Computed values

| crystal | symmetry | functional | incompressibility [GPa] | lab value |
|---|---|---|---|---|
| Ca₃Ga₂P₄ | C2/c, monoclinic | DFT (r2SCAN) | 60 | - |
| VCrP₂ | P3̄m1, trigonal | DFT (r2SCAN) | 119 | - |
| La₂PdCu | Fm3̄m, cubic | BEEF-vdW | 59 | - |
| ZnNiAs₂O₇ | P2₁/c, monoclinic | r2SCAN+U | 115 | - |
| BaMgF₄ | C2/c, monoclinic | DFT (r2SCAN) | 65 | BaMgF4 (orthorhombic, Cmc21): bulk modulus 60.65 GPa (293 K, adiabatic, Hill average of measured single-crystal constants, ultrasonic pulse) |
| Pd₅AlI₂ | I4/mmm, tetragonal | r2SCAN+rVV10 | 40 | - |
| In₂Au₂Sn | P3̄m1, trigonal | DFT (PBEsol) | 70 | - |
| Sc₃Ag₄ | I4/mmm, tetragonal | DFT (r2SCAN) | 88 | - |
| Ba₂Al₂O₅ | P4/mmm, tetragonal | hybrid DFT (HSE06) | 142 | - |
| Cu₄Zn₅Ga | C2/m, monoclinic | DFT (r2SCAN) | 111 | - |
| NbMn₃Os | P2₁, monoclinic | DFT (r2SCAN) | 124 | - |
| C₁₀H₈N₁₄Zn | P1̄, triclinic | r2SCAN+rVV10 | 16 | - |
| Sr2CuAg | Amm2 | DFT (r2SCAN) | 30 | - |
| B6AlP5As2 | R3m | PET-OMat-S (machine-learned potential) | 126 | - |
| BaSrZn2SnSi | P3m1 | DFT (r2SCAN) | 46 | - |
| Pd₂HfAl | P6₃/mmc, hexagonal | DFT (r2SCAN) | 166 | - |